Simulation summary

DFT-PBEsol gives CrCo2PdN in P4/mmm (remark: another spin order may be lower) a net magnetic moment of 4.27 μB/formula unit.